Calculated properties

At the DFT-r2SCAN level, La3Ga3Ge2 (Cmcm) shows a per-atom electron population of the occupied La(5d) states of 2.1, a lanthanum 5d band centre (filled states only, Fermi level at zero) of -2.04 eV, a per-atom electron population of the occupied La(4f) states of 0.1, a lanthanum 4f band centre (filled states only, Fermi level at zero) of -1.71 eV, a per-atom electron population of the occupied Ga(4s) states of 1.1 and a gallium 4s band centre (filled states only, Fermi level at zero) of -6.62 eV.

At the DFT-r2SCAN level, hexagonal Hf3NiAu2Al3 (P-62m) shows an electric field gradient (EFG) Vzz at hafnium nuclei of -13.9 ×10²¹ V/m², an EFG asymmetry parameter η at the Hf site of 0.87, an abs(CQ) for Hf of 1135 MHz, a frequency of the uppermost Hf NQR line of 223 MHz, an electric field gradient (EFG) Vzz at nickel nuclei of -2.02 ×10²¹ V/m² and an EFG asymmetry parameter η at the Ni site of 0.00.

According to DFT-r2SCAN, rhombohedral erbium orthoborate (R-3c) (remark: 4f moments left out) has a total magnetic moment per atom of 0.00 μB per atom.

According to PBEsol+DMFT, cubic cobalt (Pm-3n) has a largest persistent d-electron local moment in the paramagnet of 0.950 Bohr magnetons, a largest instantaneous d-electron local moment of 1.658 Bohr magnetons and a quasiparticle mass enhancement factor m*/mb of 2.536.

At the DFT-r2SCAN level, rhombohedral NaSr3RuO6 (R-3c) (at 300 K) shows a median mean free path of heat-carrying phonons of 34 nm, a median phonon group velocity (heat-carrying modes) of 3.1 km s⁻¹ and a median phonon lifetime (heat-carrying modes) of 8.7 ps.

At the DFT-r2SCAN level, the (112) face of orthorhombic cesium tetrafluoroaurate (Immm) shows a surface formation energy of 0.17 J m-2.

According to DFT-r2SCAN, cubic ZrNbC2 (Fd-3m) has a calculated energy gap of 0.00 eV.

According to DFT-r2SCAN, tetragonal YRu4B4 (I41/acd) has a plasma energy of 2.20 eV, an RMS Fermi velocity of 1.62 ×10⁵ m/s, a ρ·λ of 17.8 ×10⁻¹⁶ Ω m², a smallest principal plasma frequency of 1.82 eV, a maximum plasma frequency of 2.36 eV and a resistivity scaling figure of merit ρλ for the best axis of 15.6 ×10⁻¹⁶ Ω m².

At the r2SCAN+rVV10 level, triclinic C8H10Cd2N4O10S (P-1) shows a bulk modulus B0 of 22 GPa.

According to DFT-HSE06, triclinic Y(NH3)Br3 (P-1) has a calculated direct band gap of 5.02 eV and a calculated SOC-corrected band gap of 4.93 eV.

According to PET-OMat-S (machine-learned potential), tetragonal CoRh6Au (P4/mmm) (remark: not the ground state) has a Debye temperature from elastic wave velocities of 376.0 K.

According to r2SCAN with HSE06 band edges, F on O's site in BaNbSbO6 (P-31c) has an unpaired-spin count for q = +1 of 0.00, an unpaired-spin count for q = 0 of 1 and an unpaired-spin count for q = -1 of 0.00.

At the r2SCAN+rVV10 level, monoclinic Y4AlTeSe2 (P2/m) shows a 46 component of the elastic stiffness tensor in Voigt notation of 26.0 GPa.

According to DFT-r2SCAN, orthorhombic Mg2HfIn3 (Cmmm) has a 400–700 nm absorption cross section per volume of a sphere in water in the small-particle limit of 9.7 μm²/μm³ and a 700–1350 nm absorption cross section per volume of a sphere in water in the small-particle limit of 3.4 μm²/μm³.

According to DFT-r2SCAN, monoclinic Cs2KAsO4 (P21/m) has an electron effective mass m* of 0.44 m_0.

At the r2SCAN+rVV10 level, the (10-10) surface of Zr2InN (P63/mmc) shows a work function φ of 3.76 eV.

According to r2SCAN+rVV10 with HSE06 band edges, the Fm-3m SnF3(100)/P-43m Cu3TaTe4(100) heterojunction has a barrier height for holes going from SnF3 to Cu3TaTe4 of -3.12 eV and a barrier height for electrons going from Cu3TaTe4 to SnF3 of -0.786 eV.

According to DFT-r2SCAN, orthorhombic Pd3Ag5 (Cmmm) has an unscreened Drude plasma frequency ħω_p of 6.68 eV, a −ε1/ε2 at 633 nm of 0.42, an absorptance averaged over the solar spectrum in the opaque limit of 35 %, a visible light transmittance of a 10 nm film of 34 %, a spectral extent of optical hyperbolicity of 0.00 eV and an average interband ε₂ between 800 and 2500 nm of 9.8.

According to DFT-HSE06, PtAu2Hg (Cmm2) has a calculated energy gap of 0.00 eV.

According to PBEsol+DMFT, orthorhombic Zr3NbTi2Ge4 (Amm2) has a largest persistent d-electron local moment in the paramagnet of 0.295 Bohr magnetons, a largest instantaneous d-electron local moment of 1.747 Bohr magnetons and a quasiparticle mass enhancement factor m*/mb of 1.153.

According to DFT-r2SCAN, NaLiY2F8 (Cmcm) has an average partial charge on sodium by Bader partitioning of 0.91 e, an average partial charge on lithium by Bader partitioning of 0.92 e, an average partial charge on yttrium by Bader partitioning of 2.41 e and an average partial charge on fluorine by Bader partitioning of -0.83 e.

According to r2SCAN+rVV10, Na12CaO7 (R-3) has a cell volume per atom of 14.7 Å³/atom.

At the DFT-r2SCAN level, trigonal BiRu2O6 (P-31m) shows an average partial charge on bismuth by Bader partitioning of 2.11 e, an average partial charge on ruthenium by Bader partitioning of 1.98 e and an average partial charge on oxygen by Bader partitioning of -1.01 e.

According to r2SCAN + spin-orbit coupling, triclinic C14H13Ag2NO5P2 (P-1) has a spin-orbit-induced spin splitting in the valence band of 0.00 meV, an α (VB spin splitting) of 0.00 eV Å, a conduction-electron spin splitting of 0.00 meV and a k-linear conduction-band spin-splitting coefficient of 0.00 eV Å.